When C22H16CuN10O6 in P-1 is calculated with r²SCAN+rVV10, the conventional cell volume is 529.1 Å³, the number of atoms in the cell is 55 and the volume per atom is 9.620 Å³.
When 4H-CSi is calculated with GGA-PBEsol, the volume of the unit cell is 83.11 Å³ and the number of atoms in the cell is 8.
We ran GGA-PBE on orthorhombic AlSi₂Tm₂ in #71 and found that its volume of the conventional unit cell is 196.5 Å³ and its number of atoms in the cell is 10.
When WMo3 in P4/nmm is calculated with PET-MAD-S 1.6 (machine-learned potential), the volume of the unit cell (8 atoms) is 126.9 Å³.
When Zr3GaC in Pm-3m is calculated with r²SCAN, the cell volume is 91.02 Å³, the number of atoms in the cell is 5 and the volume per atom is 18.20 Å³.
We ran GGA-PBEsol on monoclinic O₂Sn in #12 and found that its volume of the conventional unit cell is 231.8 Å³ and its number of formula units Z is 6.
We ran LDA on cubic Br₆CsRbSn in #216 and found that its unit cell volume (Z = 4) is 1143 Å³.
We ran r²SCAN on monoclinic Ba₃O₆W in #14 and found that its unit-cell volume is 339.2 Å³, its number of formula units Z is 2 and its volume per atom is 16.96 Å³.